Calculated properties

formula & symmetry & theory & remark & result \\
\hline
Sn2GaPtBa & Fmm2 & DFT-PBEsol & - & volume of the conventional unit cell 491.1 Å³; number of atoms in the cell 20; volume per atom 24.55 Å³ \\
GaCo3Ge2 & P6/mmm & DFT-PBEsol & - & volume of the conventional unit cell 80.56 Å³; number of formula units Z 1 \\
Au2Si & P63/mmc & PET-OMAD-S (machine-learned potential) & doubtful: it relaxed to a cell whose proportions differ from the given one's by over 8% & volume of the conventional unit cell (6 atoms) 98.84 Å³ \\
TlAt & Fm-3m & DFT (LDA) & - & volume of the conventional unit cell (Z = 4) 329.4 Å³ \\
wurtzite InN & P63mc & DFT-PBEsol & - & volume of the conventional unit cell 63.36 Å³; number of formula units Z 2 \\
GaAlAs2 & Pmc21 & GFN1-xTB (tight binding) & - & volume of the conventional unit cell 182.3 Å³; number of atoms in the cell 8; volume per atom 22.79 Å³ \\
Tl2Pt3Sb & P6/mmm & r2SCAN+rVV10 & - & volume of the conventional unit cell (6 atoms) 130.7 Å³ \\
Ru3Sn7 & Im-3m & BEEF-vdW & - & volume of the conventional unit cell (40 atoms) 864.0 Å³ \\
PtGe & P213 & DFT-PBEsol & - & volume of the conventional unit cell (Z = 4) 131.5 Å³; volume per atom 16.44 Å³ \\
BiAsOS2 & Ima2 & SevenNet-0 (machine-learned potential) & - & volume of the conventional unit cell (Z = 4) 396.6 Å³; volume per atom 19.83 Å³ \\
TaMnCo4Al2 & R-3m & DFT-r2SCAN & - & volume of the conventional unit cell (hexagonal axes, Z = 3) 293.5 Å³ \\
AgYBa2O4 & P4/mmm & DFT (LDA) & - & volume of the conventional unit cell 152.4 Å³; number of formula units Z 1; volume per atom 19.05 Å³ \\
GaNiBa & Pnma & DFT-r2SCAN & - & volume of the conventional unit cell (Z = 4) 309.1 Å³; volume per atom 25.76 Å³ \\
VN & P63mc & DFT-PBE & - & volume of the conventional unit cell (4 atoms) 42.82 Å³ \\
NaCl-type LaN & - & DFT-PBE & - & volume of the conventional unit cell (Z = 4) 149.3 Å³ \\
MgPb4Se3Te2 & R-3m & DFT-r2SCAN & - & volume of the conventional unit cell (hexagonal axes) 891.5 Å³; number of atoms in the cell 30; volume per atom 29.72 Å³ \\
SnCdSeTe & P4mm & PET-OMat-S (machine-learned potential) & - & volume of the conventional unit cell (4 atoms) 116.0 Å³ \\
Mg3MnTe4 & P-4m2 & r2SCAN+rVV10 & - & volume of the conventional unit cell (8 atoms) 262.2 Å³; volume per atom 32.77 Å³ \\
TiV3C4 & Pmm2 & DFT-HSE06 & - & volume of the conventional unit cell 92.01 Å³; number of formula units Z 1 \\
VAu3 & Pm-3m & DFT-r2SCAN & - & volume of the conventional unit cell (Z = 1) 68.42 Å³ \\
Pb2Sn2CGe3 & Pmm2 & DFT-r2SCAN & - & volume of the conventional unit cell (Z = 1) 213.6 Å³ \\
SrSnSeS & Cm & DFT-PBEsol & - & volume of the conventional unit cell (Z = 4) 433.7 Å³; volume per atom 27.11 Å³ \\
Sc2Ba3O5I2 & I4/mmm & HSE06+D3 & - & volume of the conventional unit cell 482.2 Å³; number of formula units Z 2 \\
MgGa2Se4 & P-42m & PBEsol+D3 & - & volume of the conventional unit cell 171.1 Å³; number of formula units Z 1 \\
MoTaN2 & P63/mmc & DFT-r2SCAN & - & volume of the conventional unit cell 83.20 Å³; number of formula units Z 2 \\
Co3Er2Si5 & Ibam & DFT-PBE & - & volume of the conventional unit cell (Z = 4) 586.0 Å³ \\
Ni3CaO6 & Cmmm & DFT-r2SCAN & - & volume of the conventional unit cell 194.6 Å³; number of formula units Z 2 \\
NbK2Cl6 & P-3m1 & DFT-r2SCAN & - & volume of the conventional unit cell 240.6 Å³; number of formula units Z 1; volume per atom 26.73 Å³ \\
CrAuS2 & R-3m & r2SCAN+rVV10 & - & volume of the conventional unit cell (hexagonal axes, Z = 3) 227.4 Å³ \\
GaAl3O6 & Ia-3 & DFT-HSE06 & - & volume of the conventional unit cell 722.4 Å³; number of atoms in the cell 80 \\
PaCr2Li2O7 & Cm & r2SCAN+U & - & volume of the conventional unit cell (24 atoms) 262.1 Å³ \\
AuBa5 & Cm & DFT-r2SCAN & - & volume of the conventional unit cell 691.4 Å³; number of atoms in the cell 12 \\